DFT results

crystal & symmetry & theory & field gradient Vzz (Mn) [×10²¹ V/m²] & field gradient's asymmetry (Mn) & quadrupole coupling size (Mn) [MHz] & highest NQR line (Mn) [MHz] \\
\hline
orthorhombic Mg$_{6}$MnRh$_{5}$ & Cmmm, No. 65 & DFT-r2SCAN & 2.29 & 0.38 & 18.2 & 5.33 \\